TaRuTe$_{4}$ (space group Pmn2$_{1}$) / r2SCAN+rVV10 / energy cost of exfoliation per unit area (ΔE$_{exf}$): 23.6 meV/Å² / exfoliation energy: 92 meV atom⁻¹ / N(E$_{F}$) of the monolayer: 0.27 per eV per atom / single-layer work function Φ: 4.83 eV / overall nucleus-to-nucleus thickness of the 2D sheet: 4.10 Å
NiS$_{2}$O$_{6}$ (space group R3) / r2SCAN+U+rVV10 / energy cost of exfoliation per unit area (ΔE$_{exf}$): 15.6 meV/Å² / exfoliation energy: 36 meV atom⁻¹ / monolayer ionization energy: 8.62 eV / monolayer electron affinity: 4.74 eV
Sb$_{2}$Br$_{9}$ (space group P-3m1) / r2SCAN+rVV10 / energy cost of exfoliation per unit area (ΔE$_{exf}$): 7.1 meV/Å² / exfoliation energy: 31 meV atom⁻¹ / N(E$_{F}$) of the monolayer: 0.20 per eV per atom / single-layer work function Φ: 7.12 eV / overall nucleus-to-nucleus thickness of the 2D sheet: 6.05 Å
Cu$_{2}$CrSe$_{4}$ (space group I-42m) / r2SCAN+rVV10 / energy cost of exfoliation per unit area (ΔE$_{exf}$): 23.3 meV/Å² / exfoliation energy: 96 meV atom⁻¹ / monolayer ionization energy: 5.10 eV / monolayer electron affinity: 4.83 eV
FeCrO2F2 (space group Pmm2) / r2SCAN+U+rVV10 / energy cost of exfoliation per unit area (ΔE$_{exf}$): 26.8 meV/Å² / exfoliation energy: 52 meV atom⁻¹ / ΔV$_{vac}$ across the monolayer: 0.31 eV / overall nucleus-to-nucleus thickness of the 2D sheet: 4.25 Å / interlayer spacing in the crystal: 5.57 Å
Bi$_{2}$SeS$_{2}$ (space group R-3m) / r2SCAN+D4 / energy cost of exfoliation per unit area (ΔE$_{exf}$): 15.0 meV/Å² / exfoliation energy without dispersion correction: 3.6 meV/Å²
Ba$_{6}$SnO$_{2}$ (space group C2/m) / r2SCAN+rVV10 / energy cost of exfoliation per unit area (ΔE$_{exf}$): 30.2 meV/Å² / exfoliation energy: 143 meV atom⁻¹ / exfoliation energy for a more favorable stacking order: 35.9 meV/Å² / N(E$_{F}$) of the monolayer: 0.30 per eV per atom / single-layer work function Φ: 2.69 eV
VSe$_{5}$ (space group Cmcm) / r2SCAN+rVV10 / energy cost of exfoliation per unit area (ΔE$_{exf}$): 17.4 meV/Å² / exfoliation energy without dispersion correction: 3.51 meV/Å²
B$_{2}$S$_{2}$O$_{9}$ (space group C2) / r2SCAN+rVV10 / energy cost of exfoliation per unit area (ΔE$_{exf}$): 14.9 meV/Å² / exfoliation energy: 18 meV atom⁻¹ / monolayer ionization energy: 9.96 eV / monolayer electron affinity: 1.97 eV
ScSb$_{3}$Te$_{6}$ (space group R-3m) / r2SCAN+rVV10 / energy cost of exfoliation per unit area (ΔE$_{exf}$): 18.5 meV/Å² / exfoliation energy: 58 meV atom⁻¹ / exfoliation energy for a more favorable stacking order: 18.7 meV/Å²
CrOF (space group Pmmn) / r2SCAN+rVV10 / energy cost of exfoliation per unit area (ΔE$_{exf}$): 26.2 meV/Å²
TaNCl (space group R-3m) / r2SCAN+rVV10 / energy cost of exfoliation per unit area (ΔE$_{exf}$): 17.2 meV/Å²